First-principles data

| Crystal | Space group | Case | Theory | Remark | Computed smallest direct gap [eV] |
|---|---|---|---|---|---|
| pyrite-type GeN2 | Pa-3 | +0.5% biaxial strain in the (001) plane | HSE | - | 4.294 |
| Hg3CdS2Se2 | Cmm2 | on the lattice of Hg3ZnS2Se2 | B1WC | doubtful: the gap is so narrow that the bands may be crossed or inverted | 0.124 |
| Sr₂Bi₂O₂Te₃ (010) | C2/m | thickness t = 8.5 Å | HSE | - | 1.558 |
| RbBiSe₂ | R3̄m | - | DD-PBE0 | - | 2.024 |